Calculated properties

Task: estimate the r2SCAN result for Ga10PdLa3 in No. 47.
Answer: n(La 5d) per atom summed over filled states 2.1, La 5d-band center vs. EF (occupied states) -2.19 eV, n(La 4f) per atom summed over filled states 0.1, La 4f-band center vs. EF (occupied states) -1.57 eV, n(Pd 4d) per atom summed over filled states 9.2 and Pd 4d-band center vs. EF (occupied states) -4.09 eV

Task: estimate the r2SCAN result for GaSi23 in Pm-3n (at 300 K).
Answer: frequency ω at which the normalized cumulative κL reaches 50% 94 cm^-1 and frequency ω at which the normalized cumulative κL reaches 90% 240 cm^-1